orthorhombic AlY3O (space group No. 63) | DFT (r2SCAN) | mean Bader basin volume (Y): 19.1 Å³ | mean Bader basin volume (Al): 37.0 Å³ | mean Bader basin volume (O): 13.8 Å³
cubic GaMgSrBa (space group No. 216) | DFT (r2SCAN) | mean Bader basin volume (Ba): 32.1 Å³ | mean Bader basin volume (Sr): 24.0 Å³ | mean Bader basin volume (Mg): 37.0 Å³ | mean Bader basin volume (Ga): 46.0 Å³
trigonal Mo2C (space group No. 164) | DFT (r2SCAN) | mean Bader basin volume (Mo): 14.2 Å³ | mean Bader basin volume (C): 9.2 Å³
Pd12Ag3Au (space group P4/mmm) | DFT (r2SCAN) | mean Bader basin volume (Pd): 15.5 Å³ | mean Bader basin volume (Ag): 14.8 Å³ | mean Bader basin volume (Au): 17.1 Å³
tetragonal Ga2CuPd (space group No. 123) | DFT (r2SCAN) | mean Bader basin volume (Pd): 16.8 Å³ | mean Bader basin volume (Cu): 12.8 Å³ | mean Bader basin volume (Ga): 13.1 Å³
tetragonal ordered W0.625Mo0.375 (space group No. 123) | DFT (r2SCAN) | mean Bader basin volume (W): 16.3 Å³ | mean Bader basin volume (Mo): 15.0 Å³
orthorhombic NpFr2O3 (space group No. 36) | r2SCAN+U | mean Bader basin volume (Fr): 38.6 Å³ | mean Bader basin volume (Np): 19.6 Å³ | mean Bader basin volume (O): 18.0 Å³
rhombohedral Mn3Li2I8 (space group No. 166) | r2SCAN+U+rVV10 | mean Bader basin volume (Li): 4.8 Å³ | mean Bader basin volume (Mn): 13.5 Å³ | mean Bader basin volume (I): 47.7 Å³
trigonal PuRb2Cs3F9 (space group No. 164) | r2SCAN+U | mean Bader basin volume (Cs): 39.9 Å³ | mean Bader basin volume (Rb): 24.8 Å³ | mean Bader basin volume (Pu): 16.6 Å³ | mean Bader basin volume (F): 19.0 Å³
trigonal GaNbTaC (space group No. 164) | DFT (r2SCAN) | mean Bader basin volume (Ta): 13.8 Å³ | mean Bader basin volume (Nb): 13.6 Å³ | mean Bader basin volume (Ga): 18.8 Å³ | mean Bader basin volume (C): 11.0 Å³
La2Pt3Cu (space group Fmmm) | DFT (r2SCAN) | mean Bader basin volume (La): 20.8 Å³ | mean Bader basin volume (Pt): 25.2 Å³ | mean Bader basin volume (Cu): 16.1 Å³
orthorhombic CeTl2F6 (space group No. 71) | DFT (r2SCAN) | mean Bader basin volume (Tl): 29.2 Å³ | mean Bader basin volume (Ce): 15.1 Å³ | mean Bader basin volume (F): 15.0 Å³